{"compound": "BiPd₆Zr", "space_group": "P4/mmm, no. 123", "method": "r²SCAN", "shear modulus [GPa]": 56.7, "Young's modulus [GPa]": 152, "Poisson ratio": 0.34, "density [g/cm³]": 11.7, "hydrostatic bulk modulus [GPa]": 157, "universal anisotropy index": 0.18}
{"compound": "BiSnCdAgSr₂", "space_group": "P3m1, no. 156", "method": "r²SCAN+rVV10", "shear modulus [GPa]": 28, "Young's modulus [GPa]": 68}
{"compound": "GaZnPS", "space_group": "R3m, no. 160", "method": "r²SCAN+rVV10", "shear modulus [GPa]": 46, "Young's modulus [GPa]": 118}
{"compound": "Al₁₁MnLa", "space_group": "C2/m, no. 12", "method": "r²SCAN", "shear modulus [GPa]": 46.6, "Young's modulus [GPa]": 118, "Poisson ratio": 0.26, "density [g/cm³]": 3.64, "hydrostatic bulk modulus [GPa]": 82.1, "universal anisotropy index": 0.31}
{"compound": "Rh6CuIn5", "space_group": "Cmmm", "method": "r²SCAN", "shear modulus [GPa]": 74.8, "Young's modulus [GPa]": 197, "Poisson ratio": 0.31, "density [g/cm³]": 11, "hydrostatic bulk modulus [GPa]": 175, "universal anisotropy index": 0.42}
{"compound": "NiSr₂Si₃", "space_group": "Fmmm, no. 69", "method": "r²SCAN", "shear modulus [GPa]": 49.4, "Young's modulus [GPa]": 120, "Poisson ratio": 0.21, "density [g/cm³]": 3.97, "hydrostatic bulk modulus [GPa]": 68.0, "universal anisotropy index": 0.33}
{"compound": "Al₄Cr₂SiB₂", "space_group": "Cmmm, no. 65", "method": "r²SCAN", "shear modulus [GPa]": 56, "Young's modulus [GPa]": 147}
{"compound": "NiTaO4", "space_group": "I41md", "method": "r²SCAN", "shear modulus [GPa]": 95, "Young's modulus [GPa]": 246}
{"compound": "AlTa2Te4", "space_group": "P21/c", "method": "r²SCAN+rVV10", "shear modulus [GPa]": 26.9, "Young's modulus [GPa]": 66.1, "Poisson ratio": 0.23, "density [g/cm³]": 8.07, "hydrostatic bulk modulus [GPa]": 30.1, "universal anisotropy index": 6.5}
{"compound": "V₂Tl₄O₇", "space_group": "P-3m1, no. 164", "method": "r²SCAN", "shear modulus [GPa]": 14.3, "Young's modulus [GPa]": 38.0, "Poisson ratio": 0.33, "density [g/cm³]": 7.21, "hydrostatic bulk modulus [GPa]": 36.6, "universal anisotropy index": 0.56, "measured": "V2Tl4O7 (phase not stated): density 8.21 g/cm³ (292 K)"}
{"compound": "CrWV₂", "space_group": "Immm, no. 71", "method": "r²SCAN", "shear modulus [GPa]": 57.6, "Young's modulus [GPa]": 160, "Poisson ratio": 0.39, "density [g/cm³]": 10.5, "hydrostatic bulk modulus [GPa]": 245, "universal anisotropy index": 1.6}
{"compound": "ZrNb2O", "space_group": "P4/nmm", "method": "r²SCAN", "shear modulus [GPa]": 49, "Young's modulus [GPa]": 136}
{"compound": "CuNiAs", "space_group": "P4/nmm, no. 129", "method": "r²SCAN", "shear modulus [GPa]": 32.4, "Young's modulus [GPa]": 90.1, "Poisson ratio": 0.39, "density [g/cm³]": 8.23, "hydrostatic bulk modulus [GPa]": 134, "universal anisotropy index": 0.91}
{"compound": "CoZnMg₁₄O₁₆", "space_group": "Pmmm, no. 47", "method": "r²SCAN+U", "shear modulus [GPa]": 127, "Young's modulus [GPa]": 304, "Poisson ratio": 0.20, "density [g/cm³]": 4.00, "hydrostatic bulk modulus [GPa]": 170, "universal anisotropy index": 0.16}
{"compound": "RhCuSr₃O₆", "space_group": "C2/c, no. 15", "method": "r²SCAN", "shear modulus [GPa]": 56.8, "Young's modulus [GPa]": 145, "Poisson ratio": 0.28, "density [g/cm³]": 5.82, "hydrostatic bulk modulus [GPa]": 109, "universal anisotropy index": 0.25}
{"compound": "Nb2O3(SO4)2", "space_group": "R32", "method": "r²SCAN+rVV10", "shear modulus [GPa]": 35, "Young's modulus [GPa]": 83}
{"compound": "ZnRh₂Mg₂", "space_group": "P4/mbm, no. 127", "method": "r²SCAN", "shear modulus [GPa]": 43.7, "Young's modulus [GPa]": 116, "Poisson ratio": 0.32, "density [g/cm³]": 6.62, "hydrostatic bulk modulus [GPa]": 103, "universal anisotropy index": 0.69}
{"compound": "LaGe₃", "space_group": "R-3m, no. 166", "method": "r²SCAN", "shear modulus [GPa]": 33.8, "Young's modulus [GPa]": 87.4, "Poisson ratio": 0.29, "density [g/cm³]": 6.74, "hydrostatic bulk modulus [GPa]": 69.9, "universal anisotropy index": 0.21}
{"compound": "Mg2Ga2Te2S3", "space_group": "P-3m1", "method": "r²SCAN+rVV10", "shear modulus [GPa]": 23, "Young's modulus [GPa]": 57}
{"compound": "Fe₄VSc", "space_group": "F-43m, no. 216", "method": "r²SCAN", "shear modulus [GPa]": 75.3, "Young's modulus [GPa]": 189, "Poisson ratio": 0.25, "density [g/cm³]": 6.41, "hydrostatic bulk modulus [GPa]": 127, "universal anisotropy index": 0.22}
{"compound": "Sc₄BiSe₃", "space_group": "Pmmm, no. 47", "method": "r²SCAN", "shear modulus [GPa]": 43.2, "Young's modulus [GPa]": 110, "Poisson ratio": 0.27, "density [g/cm³]": 5.88, "hydrostatic bulk modulus [GPa]": 79.4, "universal anisotropy index": 1.5}
{"compound": "Ni₄Y₂Ge₃Sb", "space_group": "P-4m2, no. 115", "method": "r²SCAN", "shear modulus [GPa]": 45.2, "Young's modulus [GPa]": 121, "Poisson ratio": 0.34, "density [g/cm³]": 7.51, "hydrostatic bulk modulus [GPa]": 125, "universal anisotropy index": 0.10}
{"compound": "Ag2AsS3", "space_group": "Cm", "method": "r²SCAN", "shear modulus [GPa]": 14, "Young's modulus [GPa]": 39}
{"compound": "GaBeLiAs₂", "space_group": "P-4m2, no. 115", "method": "r²SCAN", "shear modulus [GPa]": 51, "Young's modulus [GPa]": 124}
{"compound": "ZnAg₂Mg₃Y₃", "space_group": "P-62m, no. 189", "method": "r²SCAN", "shear modulus [GPa]": 24.5, "Young's modulus [GPa]": 64.7, "Poisson ratio": 0.32, "density [g/cm³]": 4.94, "hydrostatic bulk modulus [GPa]": 60.6, "universal anisotropy index": 2.1}
{"compound": "Ta₂TiB₆", "space_group": "P6/mmm, no. 191", "method": "r²SCAN", "shear modulus [GPa]": 243, "Young's modulus [GPa]": 574, "Poisson ratio": 0.18, "density [g/cm³]": 9.83, "hydrostatic bulk modulus [GPa]": 299, "universal anisotropy index": 0.14}
{"compound": "Mn2SiO4", "space_group": "Pnma", "method": "r²SCAN+U", "shear modulus [GPa]": 53, "Young's modulus [GPa]": 140, "measured": "shear modulus 54.5 GPa (300 K, isotropic average)"}
{"compound": "Al₄ZnPd₃La₂", "space_group": "P-4m2, no. 115", "method": "r²SCAN", "shear modulus [GPa]": 20.2, "Young's modulus [GPa]": 56.8, "Poisson ratio": 0.40, "density [g/cm³]": 6.45, "hydrostatic bulk modulus [GPa]": 96.7, "universal anisotropy index": 1.9}
{"compound": "Ni₃CoY₂As₄", "space_group": "P-4m2, no. 115", "method": "r²SCAN", "shear modulus [GPa]": 54.2, "Young's modulus [GPa]": 143, "Poisson ratio": 0.32, "density [g/cm³]": 7.44, "hydrostatic bulk modulus [GPa]": 131, "universal anisotropy index": 0.18}
{"compound": "BiLa₇Sb₂N₂", "space_group": "I4/mmm, no. 139", "method": "r²SCAN+rVV10", "shear modulus [GPa]": 33.0, "Young's modulus [GPa]": 85.1, "Poisson ratio": 0.29, "density [g/cm³]": 7.17, "hydrostatic bulk modulus [GPa]": 67.8, "universal anisotropy index": 0.29}
{"compound": "Sc₂SbS", "space_group": "P6₃/mmc, no. 194", "method": "r²SCAN", "shear modulus [GPa]": 55, "Young's modulus [GPa]": 136}
{"compound": "LiTi3O2", "space_group": "P63/mmc", "method": "r²SCAN", "shear modulus [GPa]": 70, "Young's modulus [GPa]": 178}